Calculations on AlGaZnO4 in Imma, No. 74 with DFT (r2SCAN) yield a cell volume of 276.3 Å³ and a number of atoms in the cell of 28.
Calculations on Mg2Pt3Al in P-3m1 with DFT (r2SCAN) yield a cell volume (6 atoms) of 90.18 Å³.
Calculations on Y2NiGe in Amm2, No. 38 with DFT (r2SCAN) yield a cell volume (8 atoms) of 173.4 Å³.
Calculations on Sc2TaNbO8 in Immm, No. 71 with DFT (LDA) yield a cell volume of 275.9 Å³, a number of formula units Z of 2 and a volume per atom of 11.50 Å³.
Calculations on RbPbI2Br in P4/mmm, No. 123 with PET-OMAD-S (machine-learned potential) yield a cell volume of 228.2 Å³ and a number of formula units Z of 1.
With r2SCAN+D3(BJ), we obtain for SrTl in Pm-3m, No. 221 a cell volume of 65.75 Å³ and a number of atoms in the cell of 2.
Calculations on Pa4PSe2S in P2/m, No. 10 with DFT (r2SCAN) yield a cell volume of 181.8 Å³ and a number of atoms in the cell of 8.
Calculations on beta-TaNO with SevenNet-0 (machine-learned potential) yield a cell volume of 131.0 Å³ and a number of atoms in the cell of 12.
With SevenNet-0 (machine-learned potential), we obtain for Fe2Co2Al3Si in P4/mmm a cell volume of 90.94 Å³, a number of formula units Z of 1 and a volume per atom of 11.37 Å³.
With DFT-PBE, we obtain for C15 LaIr2 a cell volume (Z = 8) of 463.4 Å³ and a volume per atom of 19.31 Å³.
With BEEF-vdW, we obtain for Li2CdIn in F-43m, No. 216 a cell volume (16 atoms) of 319.4 Å³ and a volume per atom of 19.96 Å³.
Calculations on lead dibromide in P4_2/mnm, No. 136 with PET-OMAD-S (machine-learned potential) yield a cell volume (6 atoms) of 224.8 Å³ and a volume per atom of 37.46 Å³.
Calculations on Bi3Ga5O12 in P2, No. 3 with DFT (r2SCAN) yield a cell volume of 805.8 Å³, a number of formula units Z of 3 and a volume per atom of 13.43 Å³.
Calculations on HgPb2Sb2 in R-3m, No. 166 with vdW-DF3-opt2 yield a cell volume (hexagonal axes, 15 atoms) of 456.9 Å³.
Calculations on clathrate-I Ba4Au3Ge20 with MS2 yield a cell volume (54 atoms) of 1241 Å³.
With AM05, we obtain for BaFeRhP2 in I-4m2, No. 119 a cell volume of 184.0 Å³ and a number of atoms in the cell of 10.
With r2SCAN+U, we obtain for Ba2FeTeO6 in I4/mmm a cell volume of 275.6 Å³, a number of atoms in the cell of 20 and a volume per atom of 13.78 Å³.
With r2SCAN+rVV10, we obtain for Cd3GaSb3 in P212121 a cell volume (Z = 4) of 828.2 Å³.
With DFT-PBEsol, we obtain for Mn2AuSi in P4/mmm a cell volume (4 atoms) of 52.19 Å³.
With r2SCAN+rVV10, we obtain for SiP2N4S in Cc a cell volume (Z = 4) of 393.6 Å³.
Calculations on Rb3Os2Br9 in P63/mmc with r2SCAN+rVV10 yield a cell volume (28 atoms) of 835.5 Å³.
Calculations on Ti2Be3Ge in P6_3/mmc, No. 194 with DFT (r2SCAN) yield a cell volume of 142.7 Å³ and a number of atoms in the cell of 12.
With PET-OMAD-S (machine-learned potential), we obtain for NbHf5C6 in P-3m1 a cell volume of 144.1 Å³, a number of formula units Z of 1 and a volume per atom of 12.01 Å³.
With DFT-PBEsol, we obtain for NiCu in Pmma a cell volume of 43.28 Å³ and a number of atoms in the cell of 4.
Calculations on TaHf6 in I4/mmm, No. 139 with DFT (r2SCAN) yield a cell volume (Z = 2) of 305.5 Å³.
Calculations on Na2ThIn2Pb3 in Imm2, No. 44 with r2SCAN+rVV10 yield a cell volume of 437.4 Å³, a number of atoms in the cell of 16 and a volume per atom of 27.34 Å³.
Calculations on K4InI5 in R-3m, No. 166 with r2SCAN+rVV10 yield a cell volume (hexagonal axes) of 1282 Å³, a number of atoms in the cell of 30 and a volume per atom of 42.72 Å³.
Calculations on B2 ScRu with OFR2 yield a cell volume (2 atoms) of 32.24 Å³ and a volume per atom of 16.12 Å³.
Calculations on Dy6Co2Sn in Immm, No. 71 with DFT-PBE yield a cell volume (Z = 4) of 901.8 Å³ and a volume per atom of 25.05 Å³.
With DFT (r2SCAN), we obtain for Zr3BeB5 in P2/m, No. 10 a cell volume (Z = 2) of 193.1 Å³.
With optPBE-vdW, we obtain for Mn2PtSn in F-43m, No. 216 (remark: not the ground state) a cell volume (16 atoms) of 258.2 Å³.
With hybrid DFT (HSE06), we obtain for Sr12Ta7IO32 in P1, No. 1 a cell volume (Z = 1) of 811.7 Å³ and a volume per atom of 15.61 Å³.